Calculated properties

| Crystal | Space group | Case | Functional | Surface energy [J/m²] |
|---|---|---|---|---|
| (111)-oriented WSi surface | P213 | - | r²SCAN | 2.5 |
| (10-11)-oriented LaAg3Sb2S6 surface | R3 | - | r2SCAN+rVV10 | 0.4 |
| (10-11)-oriented NdPt2B surface | P6222 | a half-occupied layer of Nd termination above NdPt | r²SCAN | 1.6 |
| (110)-oriented ZnMnO2 surface | I-42d | - | r²SCAN | 1.1 |